First-principles data

rhombohedral LiUSbO₆ (R3); r2SCAN; total magnetic moment 0.00 μB/formula unit
TeO3 (Im-3); r2SCAN; total magnetic moment per formula unit 0.00 μ_B
orthorhombic TaCrSi₂ (Pbam); r2SCAN; total spin moment 0.00 μB/formula unit
B20 manganese monosilicide (P2₁3); revPBE; magnetic moment 0.99 μB/formula unit
tetragonal Ca₂EuSbBr₃ (P4/mmm); r2SCAN+rVV10; total magnetic moment 0.00 μB/formula unit
orthorhombic CsRbCoH₅ (Amm2); r2SCAN; magnetic moment 0.00 μB/formula unit
monoclinic Tl₃Be₂Br₁₁ (C2); r2SCAN+rVV10; magnetic moment 0.00 μB/formula unit
rhombohedral Al₂SiC (R3m); r2SCAN; total magnetic moment 0.00 μB per formula unit
tetragonal LaPt₂O₄ (I4₁/a); r2SCAN; net magnetic moment 0.00 μB per formula unit
SnS (P63mc); optB86b-vdW; net moment per formula unit 0.00 μB
monoclinic Rb₃YNp₂Te₆ (C2/m); r2SCAN+rVV10; magnetic moment per formula unit 0.00 μB
monoclinic CuZrS₃ (P2₁/m); r2SCAN; net magnetic moment 0.00 μB per formula unit